Calculated properties

[DFT-HSE06] CdHgS2 in Cm, #8: cell volume = 205.9 Å³, number of formula units Z = 2
[DFT-r2SCAN] AgIrO3 in Cmcm: cell volume = 235.8 Å³, number of formula units Z = 4
[DFT-r2SCAN] Y2Au2In in P4/mbm: cell volume = 234.0 Å³, number of atoms in the cell = 10
[SevenNet-l3i5 (machine-learned potential)] As2CoNi in P-3m1, #164: cell volume (4 atoms) = 56.55 Å³
[PET-OMAD-S+D3(BJ) (machine-learned potential)] GaIn3SSe3 in P3m1, #156: cell volume = 204.9 Å³, number of formula units Z = 1
[DFT-r2SCAN] FeO4Pa in I41/amd, #141: cell volume = 324.2 Å³, number of atoms in the cell = 24
[r2SCAN+rVV10] LaLi2PaTe4 in P2/m, #10: cell volume = 241.0 Å³, number of atoms in the cell = 8
[DFT-r2SCAN] VN in P63mc: cell volume (4 atoms) = 42.39 Å³
[rev-vdW-DF2] SSe9Sn3Ta2 in P3m1, #156: cell volume = 362.2 Å³, number of formula units Z = 1, volume per atom = 24.14 Å³
[DFT-r2SCAN] MgPt4Sn2Sr in R-3m, #166: cell volume (hexagonal axes, Z = 3) = 485.0 Å³
[DFT-PBEsol] GaAl3Te4 in I-42m: cell volume = 412.0 Å³, number of formula units Z = 2, volume per atom = 25.75 Å³
[DFT-PBE] In2Ir3LiMg2 in P-4m2, #115: cell volume = 130.6 Å³, number of formula units Z = 1
[DFT-PBEsol] CoLi9Mg2O3 in P-3m1, #164: cell volume (15 atoms) = 188.8 Å³
[r2SCAN+D3(BJ)] Ba5Sb4O15 in P-3m1: cell volume (24 atoms) = 341.9 Å³
[DFT-HSE06] SZr in P4/nmm, #129: cell volume (4 atoms) = 70.65 Å³
[r2SCAN+SOC] GeIr6Si in I-42m, #121: cell volume (16 atoms) = 224.0 Å³
[PET-OMat-S (machine-learned potential)] CoRe2Zn in P4mm, #99: cell volume (4 atoms) = 54.72 Å³, volume per atom = 13.68 Å³
[DFT-r2SCAN] GaNiRh2Sc4 in R-3m, #166: cell volume (hexagonal axes) = 406.6 Å³, number of formula units Z = 3, volume per atom = 16.94 Å³
[r2SCAN+rVV10] GaK3S3 in C2/m, #12: cell volume = 785.1 Å³, number of formula units Z = 4
[DFT (LDA)] Si5Sn3 in R3m, #160: cell volume (hexagonal axes) = 591.5 Å³, number of atoms in the cell = 24
[DFT-r2SCAN] NiZn4 in P213, #198: cell volume = 260.0 Å³, number of formula units Z = 4, volume per atom = 13.00 Å³
[AM05] α-Cs3Sb2Cl9 in P321: cell volume = 506.1 Å³, number of atoms in the cell = 14, volume per atom = 36.15 Å³
[DFT-r2SCAN] Ge3Lu3Ru2 in Cmcm, #63: cell volume = 606.1 Å³, number of formula units Z = 4
[BEEF-vdW] AuSeTl in P4/nmm, #129 (remark: doubtful: it relaxed to a cell whose proportions differ from the given one's by over 8%): cell volume (Z = 2) = 164.7 Å³